Computed values

According to CHGNet 0.3.0 (machine-learned potential), Nb5B6 in Cmmm, no. 65 (ε_[010] = +1.5%, uniaxial) has a mean atomic volume of 11.0 Å3/atom. At the r2SCAN meta-GGA level, Al3MnTa2 in R-3m, no. 166 shows a tantalum electric field gradient (Vzz) of 4.38 ×10²¹ V/m², a Ta quadrupolar asymmetry parameter ηQ of 0.07, a magnitude of the Ta quadrupole coupling constant of 336 MHz, a Ta NQR frequency ν_NQR (highest line) of 72.0 MHz, a manganese electric field gradient (Vzz) of -0.32 ×10²¹ V/m² and a Mn quadrupolar asymmetry parameter ηQ of 0.96. According to r2SCAN+rVV10, HgAg2GeSe2S2 in C2, no. 5 has a silver electric field gradient (Vzz) of -8.23 ×10²¹ V/m², an Ag quadrupolar asymmetry parameter ηQ of 0.83, a germanium electric field gradient (Vzz) of -2.19 ×10²¹ V/m², a Ge quadrupolar asymmetry parameter ηQ of 0.53, a magnitude of the Ge quadrupole coupling constant of 10.4 MHz and a Ge NQR frequency ν_NQR (highest line) of 1.69 MHz. According to MS-B86bl, ZnCo4Sc in F-43m, no. 216 has a density of states N(E) averaged over approximately EF ± 0.2 eV of 1.056 states/eV per atom, a spin polarization ratio near the Fermi energy of -66.51 % and a maximum local spin moment of 1.526 μ_B. At the r2SCAN meta-GGA level, the (0001) facet of Al3RhHf2 in R-3m, no. 166 (terminated by 3 Al, with Hf beneath) shows a work function of 4.58 eV. According to HSE06 hybrid DFT, PuSBr in Pmmn, no. 59 has a calculated band gap of 2.66 eV. According to HSE06 hybrid DFT, NaLi2ScBr6 in C2 has a calculated band gap of 4.60 eV. At the r2SCAN meta-GGA level, CaSr6H12 in R-3, no. 148 shows a magnitude of the Ca quadrupole coupling constant of 3.12 MHz and a Ca NQR frequency ν_NQR (highest line) of 0.669 MHz. According to r2SCAN+rVV10, AgBaAsS4 in I-4, no. 82 has a mean atomic volume of 29.2 Å3/atom. At the r2SCAN meta-GGA level, Cd2Zn2S3Se in Pmm2, no. 25 shows a formation enthalpy of -0.84 eV per atom. According to r2SCAN-L, Hf2TiB6 in P6/mmm, no. 191 has a mean atomic volume of 9.5 Å3/atom. At the r2SCAN meta-GGA level, CuZrSi2 in I4/mmm, no. 139 shows a mean atomic volume of 15.5 Å3/atom. According to r2SCAN meta-GGA, AuNbB in Cmcm, no. 63 has a bare intraband plasma frequency ħω_p of 4.89 eV, a minimum unscreened plasma energy over polarizations of 3.53 eV, a lowest bulk plasmon energy of 17.28 eV, an opaque-surface solar absorptance α_sol of 41 %, a luminous transmittance T_lum for a 10 nm thin film of 25 % and a width of the hyperbolic frequency range of 0.00 eV. According to r2SCAN meta-GGA, GaIr4Sr2Ge3 in P-4m2, no. 115 has an ε1 at 633 nm of -2.7 and an imaginary part of the relative permittivity at 633 nm of 17. According to r2SCAN+rVV10, C13H14N2O2S in P21, no. 4 has a m*h,b of 5.0 mₑ and a hole effective mass along the a axis of 26 mₑ. At the evGW@r2SCAN level, CdLi2Te2 in P21/m, no. 11 (under 0.5 GPa) shows a calculated direct band gap of 1.914 eV. At the r2SCAN meta-GGA level, SnCuY2 in P21/m, no. 11 shows a ħω_p of 2.21 eV, a Fermi velocity vF (rms) of 3.24 ×10⁵ m/s, an interconnect figure of merit ρλ of 35.2 ×10⁻¹⁶ Ω m², a ħω_p,min of 1.97 eV, a largest principal value of ωp of 2.37 eV and a product of bulk resistivity and mean free path (ρ0λ) along the optimal axis of 29.4 ×10⁻¹⁶ Ω m². At the PBEsol+DMFT level, Ni2N in Pnnm, no. 58 shows a largest screened d-shell local moment in the paramagnetic phase of 0.133 μ_B, a highest instantaneous on-site magnetic moment of the d electrons of 1.106 μ_B and a quasiparticle mass renormalization of 1.424. At the r2SCAN meta-GGA level, SnAuMn in F-43m, no. 216 shows an electronic density of states at the Fermi level N(EF) of 0.28 per eV per atom. At the r2SCAN meta-GGA level, a Ge-for-Al substitution (site 1 of 2) in AlScN2 in P3m1, no. 156 (1 in every 8 substituted) shows a substitutional energy of 4.31 eV. According to r2SCAN meta-GGA, Bi3GaHf2 in P-4m2, no. 115 (-4.5% equibiaxial strain in (001)) has a density of states N(E) averaged over approximately EF ± 0.2 eV of 0.349 states/eV per atom, a strain energy Es of 60.84 meV per atom and a mean in-plane normal stress in the tension-positive convention of -9.831 GPa. According to HSE06 hybrid DFT, KAtF2 in R-3m has a calculated smallest direct band-gap energy Eg,dir of 2.36 eV, a calculated band gap with SOC of 1.71 eV and a calculated min. direct gap (incl. SOC) of 1.74 eV. According to r2SCAN meta-GGA, stranskiite (CuZn2As2O8) has an energy separation to the next valence band of the same spin of 0.27 eV. At the r2SCAN+rVV10 level, Cu2Ni3S4 in P21/c shows a mean atomic volume of 13.7 Å3/atom.